Computed values

3R-NbSe2, +0.5% biaxial strain in the (0001) plane; r2SCAN+D3(BJ); lowest zone-center optical phonon frequency (negative if imaginary) 133.3 cm^-1
BaAl2SiSe6 (P1), -1.2% biaxial strain in the (010) plane; hybrid DFT (HSE06); lowest zone-center optical phonon frequency (negative if imaginary) 46.43 cm^-1
ordered SnPbSTe0.5Se0.5 (Pm); DFT-LDA; lowest zone-center optical phonon frequency (negative if imaginary) 28.92 cm^-1
Sb2Te3 (Fdd2); DFT (PBEsol) (remark: doubtful: it relaxed to a cell whose proportions differ from the given one's by over 8%); lowest zone-center optical phonon frequency (negative if imaginary) 39.77 cm^-1
In2Al2NSb3 (P3m1); PET-MAD-S 1.6 (machine-learned potential); lowest zone-center optical phonon frequency (negative if imaginary) 34.12 cm^-1
Na2PbCdCl6 (R3), +1.5% uniaxial strain along [1-100]; DFT (r2SCAN); lowest zone-center optical phonon frequency (negative if imaginary) 60.75 cm^-1; ε∞ (isotropic average) 3.198; directionally averaged long-wavelength refractive index 1.788
ordered NaTaSe0.5S1.5 (P3m1); DFT (PBEsol); lowest zone-center optical phonon frequency (negative if imaginary) 39.26 cm^-1; ε∞ (isotropic average) 11.10; directionally averaged long-wavelength refractive index 3.331
Mg2V4CN (P-3m1); MACE-MPA-0 (machine-learned potential); lowest zone-center optical phonon frequency (negative if imaginary) 58.94 cm^-1
BiAlF6 (R-3), at 12 GPa; DFT (r2SCAN); lowest zone-center optical phonon frequency (negative if imaginary) 87.86 cm^-1
CaMgS2 (R-3m); DFT (r2SCAN); lowest zone-center optical phonon frequency (negative if imaginary) 172.8 cm^-1; direction-averaged lattice contribution to the thermal conductivity at 300 K 9.607 W/m·K; lattice thermal conductivity κ⊥ (normal to c) at 300 K 9.014 W/m·K; lattice thermal conductivity κL along c at 300 K 10.79 W/m·K; isotropic average of the lattice thermal conductivity tensor at 300 K in the absence of isotopic disorder 10.01 W/m·K
Cs2MgH4 (I4/mmm), -0.8% uniaxial strain along [100]; hybrid DFT (HSE06); lowest zone-center optical phonon frequency (negative if imaginary) 60.75 cm^-1
Ag3AuTeSe (R3), -1.6% biaxial strain in the (0001) plane; DFT (PBEsol); lowest zone-center optical phonon frequency (negative if imaginary) 54.13 cm^-1
Ni3PtAl4 (Pmmm), on the lattice of Ru3PtAl4; PET-OMat-S (machine-learned potential); lowest zone-center optical phonon frequency (negative if imaginary) 42.66 cm^-1
ordered Ti2BiSb2.5As0.5 (Amm2), +2.4% biaxial strain in the (010) plane, other dimensions held; DFT (r2SCAN); lowest zone-center optical phonon frequency (negative if imaginary) 57.01 cm^-1
TaTiNb4Si4 (P4/m), +1% biaxial strain in the (001) plane, other dimensions held; SevenNet-0 (machine-learned potential); lowest zone-center optical phonon frequency (negative if imaginary) 64.44 cm^-1
SrLa2O2F4 (I4/mmm); DFT (r2SCAN); lowest zone-center optical phonon frequency (negative if imaginary) 32.53 cm^-1; ε∞ (isotropic average) 3.226; directionally averaged long-wavelength refractive index 1.796; birefringence Δn (ne − no) -0.040
ordered AlP0.8As0.2 (I-4m2); DFT (r2SCAN); lowest zone-center optical phonon frequency (negative if imaginary) 92.60 cm^-1; direction-averaged lattice contribution to the thermal conductivity at 300 K 53.53 W/m·K; lattice thermal conductivity κ⊥ (normal to c) at 300 K 64.26 W/m·K; isotropic average of the lattice thermal conductivity tensor at 300 K in the absence of isotopic disorder 53.53 W/m·K
Ga2Al5P4Sb3 (R3m), +1.5% biaxial strain in the (11-20) plane; DFT (r2SCAN); lowest zone-center optical phonon frequency (negative if imaginary) 36.65 cm^-1
NbTiZnIn (P4mm); PET-OMat-S (machine-learned potential); lowest zone-center optical phonon frequency (negative if imaginary) 96.56 cm^-1
ZrIrZnIn (F-43m); MACE-MPA-0 (machine-learned potential); lowest zone-center optical phonon frequency (negative if imaginary) 86.70 cm^-1
ilmenite-type ZnSnO3, +3% biaxial strain in the (0001) plane; DFT (r2SCAN); lowest zone-center optical phonon frequency (negative if imaginary) 105.0 cm^-1; ε∞ (isotropic average) 4.455; directionally averaged long-wavelength refractive index 2.111
Cs2HgGeCl6 (Fm-3m); DFT (r2SCAN); lowest zone-center optical phonon frequency (negative if imaginary) 41.08 cm^-1
LiKSO4 (I-4); r2SCAN+D4; lowest zone-center optical phonon frequency (negative if imaginary) -33.31 cm^-1; ε∞ (isotropic average) 2.049; directionally averaged long-wavelength refractive index 1.431; birefringence Δn (ne − no) -0.005; vs measured: LiKSO4 (II, P63): size of the birefringence = 0.0006 (at 546.1 nm); LiKSO4 (hexagonal, P63): refractive index = 1.4765 (at 486.1 nm, in the basal plane)
Cs2SnF6 (Fm-3m); DFT (r2SCAN) (remark: doubtful: two programs disagree under PBEsol); lowest zone-center optical phonon frequency (negative if imaginary) 53.35 cm^-1